Computed values

r2SCAN run on orthorhombic strontium niobium nitride (Sr5NbN5) in Pbcm, orthorhombic finished: effective mass of electrons along the crystallographic b axis = 0.37 m₀, electron effective mass along c = 0.45 m₀, conduction-band effective mass along a = 0.48 m₀
r2SCAN+rVV10 run on C14H28Cu2O20 in P-1 finished: conduction-band effective mass along a = 3.9 m₀
r2SCAN+U run on orthorhombic dicalcium ferrite in Pbam, orthorhombic finished: electron effective mass along c = 1.4 m₀, effective mass of electrons along the crystallographic b axis = 1.7 m₀, conduction-band effective mass along a = 2.3 m₀
r2SCAN run on Pb4Zr3TiO12 in Cm finished: effective mass of electrons at an angle of 22° to [101] = 0.87 m₀, effective mass of electrons along the crystallographic b axis = 0.92 m₀, effective mass of electrons at an angle of 29° to [10−1] = 1.1 m₀
r2SCAN run on orthorhombic Li2AsHS4 in Pmn2_1, orthorhombic finished: electron effective mass along c = 0.61 m₀, conduction-band effective mass along a = 0.81 m₀, effective mass of electrons along the crystallographic b axis = 2.1 m₀
r2SCAN+U run on monoclinic GeWO4 in C2/c, monoclinic finished: effective mass of electrons along the crystallographic b axis = 1.1 m₀, me* at 24° from the ab-plane normal = 1.9 m₀, effective mass of electrons at an angle of 4° to [10−1] = 3.2 m₀
r2SCAN run on tetragonal Na7O2BrCl2 in I4/mmm, tetragonal finished: ab-plane effective electron mass = 0.39 m₀, electron effective mass along c = 0.40 m₀
r2SCAN run on lanarkite-type Pb2O(SeO4) finished: electron effective mass in a direction tilted 14 degrees from the a axis = 0.36 m₀, effective mass of electrons along the crystallographic b axis = 0.50 m₀, me* at 14° from the ab-plane normal = 3.4 m₀
r2SCAN+rVV10 run on triclinic C18H14BrNO2S in P-1, triclinic finished: electron effective mass in a direction tilted 4 degrees from the a axis = 8.9 m₀, me* at 13° from the ab-plane normal = 35 m₀
r2SCAN run on tetragonal barium lanthanum copper oxide (BaLa2CuO5) in I4/mcm, tetragonal finished: ab-plane effective electron mass = 26 m₀, electron effective mass along c = 7.8 m₀
r2SCAN run on monoclinic scandium tungsten nitride (ScWN3) in P2_1/m, monoclinic finished: effective mass of electrons along the crystallographic b axis = 0.56 m₀, me* at 16° from the ab-plane normal = 0.82 m₀, electron effective mass in a direction tilted 16 degrees from the a axis = 1.3 m₀
r2SCAN+U run on orthorhombic thallium strontium cobalt oxide (TlSr2CoO5) in Cmc2_1, orthorhombic finished: effective mass of electrons along the crystallographic b axis = 0.45 m₀, conduction-band effective mass along a = 0.61 m₀, electron effective mass along c = 0.99 m₀